Computed values

## Y2TiNbGe2 in P-4m2, with the lattice vectors of Sc2TiNbGe2
DFT (PBEsol) results
remark: doubtful: two programs disagree under PBEsol
magnetization M: 0.10 μB per atom

## Ti2Cr2C3 in R-3m
DFT (r2SCAN) results
magnetization M: 0.00 μB per atom